Simulation summary

Within r²SCAN, a (20-21)-oriented surface of Nb3ScB8 [P6/mmm, hexagonal] is found to have a surface energy of 2.32 J/m².
Sm3IrO7 [Pm] was studied in r²SCAN, where its Curie Weiss temperature without 4f moments equals -69 K.